Simulation summary

| Formula | Space group | System | Method | Remark | Result |
|---|---|---|---|---|---|
| monoclinic HfO2 | P21/c | La on Hf's site next to Ta on Hf's site | r²SCAN | - | E_bind (positive if bound) for La_Hf⁰ + Ta_Hf¹⁺ → (La_Hf–Ta_Hf)¹⁺ 0.18 eV; E_bind (positive if bound) for La_Hf¹⁻ + Ta_Hf¹⁺ → (La_Hf–Ta_Hf)⁰ 0.33 eV; E_bind (positive if bound) for La_Hf¹⁻ + Ta_Hf⁰ → (La_Hf–Ta_Hf)¹⁻ 0.16 eV; E_bind (positive if bound) for La_Hf¹⁻ + Ta_Hf¹⁻ → (La_Hf–Ta_Hf)²⁻ -0.03 eV |
| SbF₃ | Pnma | - | r²SCAN+rVV10 shifted to the HSE06 gap | - | direct absorption edge (α = 1 μm⁻¹) 6.30 eV; calculated absorption onset relative to the band gap 0.01 eV; direct absorption edge (α = 10 μm⁻¹) 6.40 eV; absorption coefficient at 589 nm from direct transitions 0.00 per μm; ideal PCE at 0.5 μm absorber thickness (direct transitions only) 0.0 % |
| BiSc₄PSe₂ | P2/m | - | r²SCAN | - | modulus of rigidity (G) 51.6 GPa; E-modulus 128 GPa; transverse contraction ratio 0.24; density ρ 5.53 g/cc; incompressibility K 81.2 GPa; universal anisotropy 0.40 |
| SrMg2(AsO4)2 | P-1 | - | r²SCAN | - | calculated VBM–CBM gap 4.5 eV |
| Ta₂Li₁₆ON₈ | R3̄ | - | r²SCAN | - | electron Fröhlich parameter αe 1.60; polaron binding energy for electrons 124 meV; e⁻ polaron eff. mass 1.1 m₀; mean energy of the longitudinal polar phonons 76 meV |
| ZrVI6 | P-31m | at 2 GPa | r²SCAN+D3(BJ) | not the ground state | lowest zone-center optical phonon frequency (negative if imaginary) 58.25 1/cm |
| Zn2GeSiN4 | I-42m | - | r²SCAN | without LO-TO splitting | highest Γ-point phonon frequency 788 1/cm |
| Sn₃NiCo₂La₃ | P6̄2m | - | MACE-MPA-0 (machine-learned potential) | - | formation energy -0.5 eV per atom |
| In₃O₃N | R3̄m | at 600 K | r²SCAN | - | lattice contribution to the thermal conductivity along a within one grain of size 100 nm 4.5 W/(m·K); κL ∥ b (within one 100 nm grain) 4.5 W/(m·K); lattice thermal conductivity along the c axis within a single 100 nm grain 5.0 W/(m·K) |
| Fm-3m Pb(111) on P-6m2 NbN(10-10) | - | - | r²SCAN+rVV10 | - | interfacial work of separation 1.26 J m-2; smallest cross-interface atomic separation 2.39 Å; contact potential -1.76 eV |
| MgF₂(101)/hexagonal MoS₂(0001) junction | - | - | r²SCAN+rVV10 | - | interfacial work of separation 0.28 J m-2; smallest cross-interface atomic separation 3.00 Å; dipole-induced potential shift at the interface 0.19 eV |
| ScAgBaSe₃ | Cmcm | - | r²SCAN+rVV10 | - | convex hull distance ΔE_hull 27 meV atom⁻¹; cohesive energy of the solid 4.62 eV per atom; density ρ 5.81 g/cc |
| Pd₁₂NiMg₃ | P4/mmm | - | r²SCAN | - | free-carrier plasma frequency 4.65 eV; vF,rms 3.49 ×10⁵ m/s; resistivity–mean free path product (ρλ) 10.1 ×10⁻¹⁶ Ω m²; minimum plasma energy ħω_p 4.33 eV; maximum Drude plasma frequency 4.80 eV; product of bulk resistivity and mean free path (ρ0λ) along the optimal axis 9.61 ×10⁻¹⁶ Ω m² |
| BeAs₂ | C2/c | - | r²SCAN | - | Be-projected mean phonon frequency 504 1/cm; As-projected mean phonon frequency 185 1/cm |
| CuY₃ | Cmcm | - | r²SCAN | - | electronic DOS at the Fermi energy 0.82 per eV per atom |
| Rb3Pb2NiF9 | P-3m1 | - | r²SCAN+U | - | EFG tensor eigenvalue Vzz for Pb -1.51 ×10²¹ V/m²; Pb-site field-gradient asymmetry parameter 0.03; EFG tensor eigenvalue Vzz for Ni -0.007 ×10²¹ V/m²; Ni-site field-gradient asymmetry parameter 0.12; magnitude of the Ni quadrupole coupling constant 0.027 MHz; highest-frequency Ni NQR line 0.013 MHz |
| K₂TiO₆H₆ | R3̄ | - | HSE | - | calculated energy band gap of an isolated layer 5.59 eV |
| InRh₄Hf₃ | R3̄m | - | r²SCAN | - | NN Hf–Rh separation 2.63 Å; NN Rh–In separation 2.88 Å |
| SnSO₄ | Pnma | - | r²SCAN+rVV10 | - | bulk modulus K 30 GPa |
| Pd₆NbTe | P4/mmm | - | r²SCAN | - | modulus of rigidity (G) 43.1 GPa; E-modulus 118 GPa; transverse contraction ratio 0.37; density ρ 11 g/cc; incompressibility K 155 GPa; universal anisotropy 1.0 |
| Ga₄CuCoSc₂ | Amm2 | - | r²SCAN | - | C44 52.9 GPa; C55 77.8 GPa; C66 108 GPa |
| 3R-CaSi₂ | R3̄m | - | r²SCAN | - | Ca 3d PDOS at EF (states/eV/Ca atom) 0.35; Si 3p PDOS at EF (states/eV/Si atom) 0.085 |
| ordered Cd₀.₅Zn₀.₅SiAs₂ | I4̄ | - | r²SCAN | - | bulk modulus K 72 GPa |
| melt-quenched amorphous TeO (atomic ratio Te:O = 33.3:66.7) | - | tellurium-site arsenic, mean over sites | r²SCAN | the same calculation in HSE06 failed its lab check; a learned potential made the glass | (0/1+) charge transition level above the VBM 1.86 eV; (1-/0) charge transition level above the VBM 0.39 eV; (1-/1+) charge transition level above the VBM 1.12 eV |